According to PBEsol, Ir4Ti4LuGd (Cmmm, no. 65) (remark: another spin order may be lower) has a total spin moment of 7.52 μB per formula unit. According to r²SCAN+D4, Ta4SbSe2 (I4/mmm, no. 139) (remark: the magnetic order is undecided) has a total spin moment of 0.00 μB per formula unit. According to r2SCAN, OsMg (P4/mmm, no. 123) (remark: the magnetic order is undecided) has a magnetic moment per formula unit of 0.8 μB. At the r2SCAN level, Co2TiAs (Fm-3m, no. 225) (remark: the magnetic order is undecided) shows a total magnetic moment of 2.79 μB/formula unit. At the r²SCAN+D4 level, ZrIBr (R3m, no. 160) shows a total spin moment of 0.00 μB per formula unit. At the r²SCAN+rVV10 level, SnLi2Se3 (Cc, no. 9) shows a magnetic moment of 0.00 μB/formula unit. At the HSE06 level, MgNiHfTi3O10 (P2/m) shows a magnetic moment of 0.00 μB per formula unit. At the HSE06 level, Al7Ga2Ag2YS16 (C2, no. 5) shows a total spin moment per formula unit of 0.00 μB. According to LDA, La2TbAu2As4 (C2/m) (remark: 4f moments left out) has a net magnetic moment of 0.00 μB/formula unit. According to PBE, Ca2LaPt (Pnma) has a magnetic moment per formula unit of 0.00 μB. At the LDA level, TaCo7 (Fm-3m) (remark: another spin order may be lower) shows a magnetic moment per formula unit of 7.87 μB. At the r2SCAN level, Cr3Ni3Pd (Pbcm) shows a magnetic moment per formula unit of 0.00 μB. At the r²SCAN+rVV10 level, InSeO3Cl (Pnma, no. 62) shows a net moment per formula unit of 0.00 μB. At the r2SCAN level, MnCr2V (Immm, no. 71) shows a total magnetic moment per formula unit of 0.00 μB. At the r²SCAN+rVV10 level, Sr3Al2Sn2 (Immm) shows a total magnetic moment per formula unit of 0.00 μB. According to HSE06, CuBS2 (Pna21, no. 33) has a magnetic moment per formula unit of 0.00 μB. According to LDA, PdFe2Cu2Ni2 (P-1) (remark: another spin order may be lower) has a net moment m per formula unit of 6.70 μ_B. According to r2SCAN, Al3Be6Ca2SrP9 (P63, no. 173) has a total spin moment of 0.00 μB/formula unit. According to optB88-vdW, rhombohedral FeBiO3 (remark: in its own antiferromagnetic order) has a total magnetization of 0.00 μB per formula unit. At the r2SCAN level, Rb2LaZn3F12 (R-3m) shows a total magnetic moment of 1.00 μB/formula unit. According to r²SCAN0, Y2BaO4 (Pnma, no. 62) has a total magnetization of 0.00 μB per formula unit. At the r2SCAN level, HfBeAs (P4/nmm) shows a total spin moment of 0.00 μB/formula unit. According to r2SCAN, AlYCaO4 (Aem2, no. 39) has a magnetic moment of 0.00 μB/formula unit. At the PBE level, TiSc2Sb3 (R-3m, no. 166) shows a net moment of 0.00 μB/formula unit. According to WC, PdAgCo2 (P2/m, no. 10) (remark: another spin order may be lower) has a magnetic moment of 3.79 μB/formula unit. At the r2SCAN level, CoZnKF6 (C2/m, no. 12) shows a net magnetic moment of 0.01 μB per formula unit. At the PBE level, Sc2Ni3Ge (P63/mmc) shows a total magnetization of 0.00 μB per formula unit. At the r²SCAN+rVV10 level, Ruddlesden-Popper SnBa2O4 (I4/mmm, no. 139) shows a total magnetic moment of 0.00 μB per formula unit. At the HSE06 level, Fe7Ge (Fm-3m, no. 225) shows a net magnetic moment of 20.14 μB per formula unit. According to r2SCAN, Heusler MnFe2Si has a total magnetic moment of 0.00 μB per formula unit. According to r2SCAN, GaS (R3m) has a total magnetic moment per formula unit of 0.00 μB. At the PBEsol level, BePt2 (I4/mmm, no. 139) shows a net magnetic moment of 0.00 μB per formula unit.